Calculated properties

compound & symmetry & theory & remark & mixing energy relative to CaY₂Au₃ and CaY₂Pt₃ in the P4/mmm structure [meV/atom] \\
\hline
Au1 Ca1 Pt2 Y2 & I4mm & optB88-vdW & doubtful: it includes the strain energy of another functional's geometry & 4.266 \\